Simulation summary

Q: What does r2SCAN+D3 give for Sn2P2Se6 in P21/c?
A: The volume of the conventional unit cell (Z = 2) is 517.0 Å³ and the volume per atom is 25.85 Å³.